First-principles data

Q: What does DFT-PBEsol give for SrPbSe2 [P4/mmm] (remark: without LO-TO splitting)?
A: The highest-frequency Γ mode without LO–TO splitting is 156 1/cm.

Task: estimate the DFT-r2SCAN result for Li2PdF6 [P42/mnm].
Answer: average second-order on-site IFC of Li atoms 49 N/m, average second-order on-site IFC of Pd atoms 794 N/m and average second-order on-site IFC of F atoms 152 N/m

Q: What does DFT-r2SCAN give for Y6Ge2Se3S [C2/m]?
A: The reflectance at 450 nm is 29 %, the reflectance at 550 nm is 32 %, the reflectance at 633 nm is 33 % and the reflectance at 650 nm is 33 %.

Q: What does r2SCAN+U give for a (001)-oriented Mn2LiO4 surface [C2/m] (outermost layer a half-occupied layer of Mn, subsurface Li)?
A: The isotropic surface stress f (tensile positive) is 0.6 N/m.

Q: What does r2SCAN shifted to the HSE06 gap give for Li2PdF4 [P21/c]?
A: The zero-frequency electronic refractive index is 1.63, the electronic contribution to the dielectric constant is 2.65, the index of refraction n for 589 nm light is 1.65, the optical anisotropy Δn in the long-wavelength limit is 0.108, the birefringence Δn at 589 nm is 0.120 and the Vd is 35.

Task: estimate the DFT-r2SCAN result for Cu3CoLa4 [Pmm2].
Answer: g(EF) 0.82 per eV per atom

Q: What does r2SCAN+D4 give for AlBaAs2O8 [P-3m1] (on the lattice of BaAlP2O8)?
A: The average DOS within approximately ±0.4 eV of the Fermi level is 0.520 states/eV per atom.

Task: estimate the DFT-r2SCAN result for La2MnCd2P4 [P21/m].
Answer: compression modulus 68 GPa